{"compound": "Br6 Rb1 Sc1 Zn1", "space_group": "P312, No. 149", "method": "PBEsol", "mean atomic volume [Å³/atom]": 33.8}
{"compound": "Ag1 Al1 Sn1 Te4", "space_group": "I-4, No. 82", "system": "conduction-band electrons", "method": "HSE06 + SOC", "maximum power factor divided by relaxation time at 300 K with a Seebeck coefficient magnitude of at least 100 μV/K [×10¹⁰ W/(m K² s)]": 2.5, "maximum power factor divided by relaxation time at 600 K with a Seebeck coefficient magnitude of at least 100 μV/K [×10¹⁰ W/(m K² s)]": 7.2, "maximum power factor divided by relaxation time at 900 K with a Seebeck coefficient magnitude of at least 100 μV/K [×10¹⁰ W/(m K² s)]": 22}